According to r2SCAN, HfSiO4 [I41/amd] has an explicit (electron-phonon) part of the temperature derivative of the energy gap at room temperature of -0.58 meV/K, a zero-point vibrational correction to the bandgap without lattice expansion of -600 meV and an electron-phonon renormalization of the band gap at room temperature (fixed lattice) of -684 meV.

At the r2SCAN level, Y$_3$CuGeSe$_7$ [P6$_3$] shows a temperature coefficient of the band gap at room temperature of -0.68 meV/K, an energy gap shift due to zero-point motion of -104 meV, an E$_g$(300 K) − E$_g$(static lattice) of -249 meV, a temperature-induced bandgap shift from 0 K to 300 K of -145 meV and a ⟨ε$_∞$⟩ of 8.40.

At the r2SCAN level, beryllium telluride [F$\bar{4}$3m] shows an explicit (electron-phonon) part of the temperature derivative of the energy gap at room temperature of -0.30 meV/K, a zero-point vibrational correction to the bandgap without lattice expansion of -101 meV and an electron-phonon renormalization of the band gap at room temperature (fixed lattice) of -154 meV.

At the r2SCAN level, MgZnSe2 [Pmc21] shows an explicit (electron-phonon) part of the temperature derivative of the energy gap at room temperature of -0.59 meV/K, a zero-point vibrational correction to the bandgap without lattice expansion of -102 meV and an electron-phonon renormalization of the band gap at room temperature (fixed lattice) of -232 meV.

Experimentally, GaP (phase not stated) has an electronic permittivity of 8.8599 (single crystal, 87 K, infrared optical measurement). According to r2SCAN, wurtzite GaP [P63mc] has a temperature coefficient of the band gap at room temperature of -0.36 meV/K, an energy gap shift due to zero-point motion of -76 meV, an E$_g$(300 K) − E$_g$(static lattice) of -146 meV, a temperature-induced bandgap shift from 0 K to 300 K of -70 meV and a ⟨ε$_∞$⟩ of 9.20.

According to r2SCAN, Cu$_2$SiS$_3$ [Cmc2$_1$] has a temperature coefficient of the band gap at room temperature of -0.44 meV/K, an energy gap shift due to zero-point motion of -119 meV, an E$_g$(300 K) − E$_g$(static lattice) of -197 meV, a temperature-induced bandgap shift from 0 K to 300 K of -78 meV and a ⟨ε$_∞$⟩ of 7.80.